{"compound": "α-tin(II) oxide", "system": "Y-Na pair (Y(Sn)–Na(Sn))", "method": "HSE06", "remark": "shallow levels aren't counted", "charge state stable across the entire band gap [e]": 0}